Calculated properties

Calculations on ThFe₅P₃ in Pnma, orthorhombic with r²SCAN yield a distance to the convex hull of 63 meV/atom, an atomisation energy per atom of 4.94 eV atom⁻¹, a N(EF) of 0.49 per eV per atom, a band value of the electronic specific heat coefficient of 10.35 mJ/(mol K²), a mass density of 8.09 g cm⁻³ and a formation energy with SOC of -0.556 eV atom⁻¹.

Calculations on EuCu₅ in P6/mmm, hexagonal with r²SCAN yield a distance to the convex hull of 0.0 meV/atom, an atomisation energy per atom of 3.72 eV atom⁻¹, a N(EF) of 0.56 per eV per atom, a band value of the electronic specific heat coefficient of 7.86 mJ/(mol K²) and a mass density of 8.58 g cm⁻³.

With r²SCAN, we obtain for Mg₂NiRh in P4/mmm, tetragonal a distance to the convex hull of 25 meV/atom, an atomisation energy per atom of 3.70 eV atom⁻¹, a N(EF) of 0.39 per eV per atom, a band value of the electronic specific heat coefficient of 3.64 mJ/(mol K²) and a mass density of 6.14 g cm⁻³.

Calculations on Cu₆CrO₈ in Pm3̄, cubic with r2SCAN+U yield a S_vib at 50 K of 14 J/(mol K), a S_vib at 100 K of 61 J/(mol K), a S_vib at 200 K of 180 J/(mol K), a S_vib at 298 K of 284 J/(mol K), a S_vib at 600 K of 512 J/(mol K) and a S_vib at 1000 K of 694 J/(mol K).

With r²SCAN, we obtain for La₂Cu₄Ga₃Ge in P4̄m2, tetragonal a distance to the convex hull of 49 meV/atom, an atomisation energy per atom of 4.07 eV atom⁻¹, a N(EF) of 0.49 per eV per atom, a band value of the electronic specific heat coefficient of 11.5 mJ/(mol K²) and a mass density of 7.39 g cm⁻³.

With r²SCAN, we obtain for Nb₄AuAlC₂ in P6̄m2, hexagonal a distance to the convex hull of 24 meV/atom, an atomisation energy per atom of 6.53 eV atom⁻¹, a N(EF) of 0.37 per eV per atom, a band value of the electronic specific heat coefficient of 6.88 mJ/(mol K²), a mass density of 8.69 g cm⁻³ and a formation energy with SOC of -0.543 eV atom⁻¹.

Calculations on Rh₅Ir₄Pt in P4/mmm, tetragonal with r²SCAN yield a distance to the convex hull of 9 meV/atom, an atomisation energy per atom of 6.16 eV atom⁻¹, a N(EF) of 1.09 per eV per atom, a band value of the electronic specific heat coefficient of 25.7 mJ/(mol K²), a mass density of 17.46 g cm⁻³ and a formation energy with SOC of -0.038 eV atom⁻¹.

Calculations on RbMoO(PO₄)Cl in P4/nmm, tetragonal with r2SCAN+U yield a Cv(50 K) of 47.7 J/(mol K), a Cv(100 K) of 91.8 J/(mol K), a Cv(200 K) of 137.7 J/(mol K), a Cv(298 K) of 163.8 J/(mol K), a Cv(600 K) of 200.7 J/(mol K) and a Cv(1000 K) of 214.2 J/(mol K).

With PBEsol+DMFT, we obtain for Ir2Ni in P-3m1 (+0.75% biaxial strain in the (11-20) plane) a Sommerfeld coefficient γ of 10.878 mJ/(mol K²).

With r²SCAN, we obtain for Ni2PdPt8 in C2/m a distance to the convex hull of 10 meV/atom, an atomisation energy per atom of 5.42 eV atom⁻¹, a N(EF) of 0.96 per eV per atom, a band value of the electronic specific heat coefficient of 24.9 mJ/(mol K²), a mass density of 18.5 g cm⁻³ and a formation energy with SOC of -0.067 eV atom⁻¹.

With PBEsol+DMFT, we obtain for HfZrTi2N4 in Pmm2 a Sommerfeld coefficient γ of 5.944 mJ/(mol K²).

Calculations on LaCuZnAl2 in Imm2 with r²SCAN yield a distance to the convex hull of 56 meV/atom, an atomisation energy per atom of 3.72 eV atom⁻¹, a N(EF) of 0.44 per eV per atom, a band value of the electronic specific heat coefficient of 5.20 mJ/(mol K²) and a mass density of 5.49 g cm⁻³.